First-principles data

scandium cobalt zinc carbide (Sc2CoZnC) [P4/mmm, #123] / r²SCAN / plasma frequency: 3.24 eV / rms Fermi velocity ⟨v_F²⟩^(1/2): 3.61 ×10⁵ m/s / interconnect figure of merit ρλ: 17.7 ×10⁻¹⁶ Ω m² / smallest principal plasma frequency: 3.01 eV / Drude plasma energy (maximum over directions): 3.35 eV / ρλ product along the best axis: 16.7 ×10⁻¹⁶ Ω m²
erbium gold antimonide (Er5Au2Sb) [I4/mcm, #140] / r²SCAN / plasma frequency: 2.25 eV / rms Fermi velocity ⟨v_F²⟩^(1/2): 2.56 ×10⁵ m/s / interconnect figure of merit ρλ: 26.9 ×10⁻¹⁶ Ω m² / smallest principal plasma frequency: 2.02 eV / Drude plasma energy (maximum over directions): 2.65 eV / ρλ product along the best axis: 21.0 ×10⁻¹⁶ Ω m²
ordered BaMg0.5Zn0.5 [P4/mmm, #123] / r²SCAN / plasma frequency: 4.09 eV / rms Fermi velocity ⟨v_F²⟩^(1/2): 5.72 ×10⁵ m/s / interconnect figure of merit ρλ: 17.3 ×10⁻¹⁶ Ω m² / smallest principal plasma frequency: 3.97 eV / Drude plasma energy (maximum over directions): 4.31 eV / ρλ product along the best axis: 15.4 ×10⁻¹⁶ Ω m²
Sc4Al3Si [Pmm2] / r²SCAN / plasma frequency: 3.16 eV / rms Fermi velocity ⟨v_F²⟩^(1/2): 3.17 ×10⁵ m/s / interconnect figure of merit ρλ: 16.5 ×10⁻¹⁶ Ω m² / smallest principal plasma frequency: 2.41 eV / Drude plasma energy (maximum over directions): 4.11 eV / ρλ product along the best axis: 10.1 ×10⁻¹⁶ Ω m²
nickel platinum uranium oxide (Ni2PtUO8) [Cmmm, #65] / r2SCAN+U / plasma frequency: 1.58 eV / rms Fermi velocity ⟨v_F²⟩^(1/2): 2.69 ×10⁵ m/s / interconnect figure of merit ρλ: 55.2 ×10⁻¹⁶ Ω m² / smallest principal plasma frequency: 1.27 eV / Drude plasma energy (maximum over directions): 1.92 eV / ρλ product along the best axis: 38.4 ×10⁻¹⁶ Ω m²
Y-Ni-Ru-Ga compound YNi2RuGa4 [R-3m, #166] / r²SCAN / plasma frequency: 4.00 eV / rms Fermi velocity ⟨v_F²⟩^(1/2): 4.80 ×10⁵ m/s / interconnect figure of merit ρλ: 15.6 ×10⁻¹⁶ Ω m² / smallest principal plasma frequency: 2.30 eV / Drude plasma energy (maximum over directions): 4.62 eV / ρλ product along the best axis: 11.8 ×10⁻¹⁶ Ω m²
scandium molybdenum germanide (ScMoGe) [P4/nmm, #129] / r²SCAN / plasma frequency: 4.16 eV / rms Fermi velocity ⟨v_F²⟩^(1/2): 3.98 ×10⁵ m/s / interconnect figure of merit ρλ: 14.0 ×10⁻¹⁶ Ω m² / smallest principal plasma frequency: 3.32 eV / Drude plasma energy (maximum over directions): 4.52 eV / ρλ product along the best axis: 12.4 ×10⁻¹⁶ Ω m²
La-Y-Au-Zn compound LaYAuZn [F-43m, #216] / r²SCAN / plasma frequency: 4.44 eV / rms Fermi velocity ⟨v_F²⟩^(1/2): 5.61 ×10⁵ m/s / interconnect figure of merit ρλ: 14.6 ×10⁻¹⁶ Ω m²
cobalt ruthenium iridium oxide (CoRuIr2O8) [Cmmm, #65] / r2SCAN+U / plasma frequency: 0.70 eV / rms Fermi velocity ⟨v_F²⟩^(1/2): 1.42 ×10⁵ m/s / interconnect figure of merit ρλ: 160 ×10⁻¹⁶ Ω m² / smallest principal plasma frequency: 0.45 eV / Drude plasma energy (maximum over directions): 0.96 eV / ρλ product along the best axis: 98.9 ×10⁻¹⁶ Ω m²
Cu-Ag compound Cu2Ag [I4/mmm, #139] / r²SCAN / plasma frequency: 8.41 eV / rms Fermi velocity ⟨v_F²⟩^(1/2): 11.2 ×10⁵ m/s / interconnect figure of merit ρλ: 8.01 ×10⁻¹⁶ Ω m² / smallest principal plasma frequency: 8.24 eV / Drude plasma energy (maximum over directions): 8.49 eV / ρλ product along the best axis: 7.59 ×10⁻¹⁶ Ω m²
CsYbSe2 [P63/mmc] / r2SCAN+rVV10 / plasma frequency: 1.17 eV / rms Fermi velocity ⟨v_F²⟩^(1/2): 1.33 ×10⁵ m/s / interconnect figure of merit ρλ: 71.4 ×10⁻¹⁶ Ω m² / smallest principal plasma frequency: 0.14 eV / Drude plasma energy (maximum over directions): 1.43 eV / ρλ product along the best axis: 48.1 ×10⁻¹⁶ Ω m²
La3SbSe2 [P-3m1, #164] / r2SCAN+rVV10 / plasma frequency: 3.45 eV / rms Fermi velocity ⟨v_F²⟩^(1/2): 5.47 ×10⁵ m/s / interconnect figure of merit ρλ: 23.8 ×10⁻¹⁶ Ω m² / smallest principal plasma frequency: 3.31 eV / Drude plasma energy (maximum over directions): 3.52 eV / ρλ product along the best axis: 22.3 ×10⁻¹⁶ Ω m²